Within DFT (PBEsol), V3Mo5 (P4/mmm) (-1.5% biaxial strain in the (001) plane, other dimensions held) is found to have a min. optical phonon freq. at Γ (imag. as negative) of 74.78 cm⁻¹.
Within r²SCAN+U and HSE06, Cr₂MgGe₄O₁₂ (C2, monoclinic) is found to have a band center of the strongest IR absorption of 699 cm⁻¹, an integrated intensity of the strongest infrared absorption band of 1759 km/mol, a total integrated IR intensity of 13408 km/mol and a max. polar LO freq. of 957 cm⁻¹.
Sc3TeS (P21/m) was studied in r2SCAN meta-GGA, where its theoretical density equals 4.61 g/cm3, its energy relative to competing phases equals 95 meV/atom, its cohesion energy equals 4.76 eV per atom and its total density of states (TDOS) at EF equals 0.66 per eV per atom.
Cu₃PtTi₂ (Fddd, orthorhombic) was studied in r2SCAN meta-GGA, where its average Ti Bader charge equals 1.40 e, its average Pt Bader charge equals -1.70 e and its average Cu Bader charge equals -0.37 e.
Within r²SCAN+U, Sc₆MnO₁₂ (R3̄, rhombohedral) is found to have an electron band mass of 1.20 m_0.
ZnBaGe₃ (I4mm, tetragonal) was studied in r2SCAN meta-GGA, where its r2SCAN Fermi-surface spread of the superconducting gap Δk, including any spin-orbit correction equals 51 %, its clean-limit London penetration depth (r2SCAN, with any spin-orbit correction) equals 42 nm, its intrinsic coherence length ξ0 (r²SCAN, SOC-corrected where applicable) equals 488 nm, its λ⟨ω²⟩ (r2SCAN, with any SOC correction) equals 113 meV², its logarithmic average phonon frequency ω_log in r2SCAN, including any spin-orbit correction equals 11.4 meV and its clean-limit depairing current density equals 12 MA/cm².
Within r2SCAN meta-GGA, Ga₂Pd₃La (P6/mmm, hexagonal) is found to have an ε1 at 633 nm of -4.0 and an imaginary part of the dielectric function at 633 nm of 14.
The 99Ru Mössbauer parameters of Ru₂FeRbO₈ (C2/m, monoclinic) was studied in r2SCAN meta-GGA, where its Ru isomer shift δ (vs. Ru metal) equals 0.44 mm/s, its ruthenium nuclear quadrupole coupling e²Qq equals 0.41 mm/s, its main component Vzz of the EFG tensor at Ru equals 5.35 ×10²¹ V/m² and its ruthenium electric field gradient (EFG) asymmetry parameter equals 0.36.
HfNiBeS₄ (Pnma, orthorhombic) (NM calculation) was studied in r²SCAN+rVV10, where its theoretical density equals 5.05 g/cm3 and its cohesion energy equals 5.06 eV per atom.
Within HISS, RuNiMgGa (F-43m) is found to have an average volume per atom of 13.0 Å³/atom.
Within HSE06 hybrid DFT, Cr₄AlCuSe₈ (F4̄3m, cubic) is found to have a calculated min. direct gap of 1.23 eV.
Within rVV10, GaKSSe (C2/m, monoclinic) (remark: doubtful) is found to have a harmonic mean of the directional hole effective masses of 0.475 m_0.
C₁₀H₁₀Au₂Cl₂N₂Se₂ (P1̄, triclinic) was studied in DFT-LDA, where its calculated VBM–CBM gap equals 1.96 eV.
Within HSE06 hybrid DFT, InGaSnO5 (P2/m) is found to have a calculated VBM–CBM gap of 3.29 eV.
Within r2SCAN meta-GGA, amorphous Ni64B36 (remark: a learned potential made the glass) is found to have a harmonic phonon specific heat at 500 K of 0.553 kJ/(kg K) and a harmonic phonon specific heat at 600 K of 0.567 kJ/(kg K).
Within r2SCAN meta-GGA, ZnAuHf (P6̄2m, hexagonal) is found to have an occupation n_5d per Hf atom of 3.3, a centroid of the occupied Hf 5d PDOS (EF = 0) of -2.66 eV, an occupation n_5d per Au atom of 9.5, a centroid of the occupied Au 5d PDOS (EF = 0) of -5.77 eV, an occupation n_3d per Zn atom of 9.9 and a centroid of the occupied Zn 3d PDOS (EF = 0) of -7.51 eV.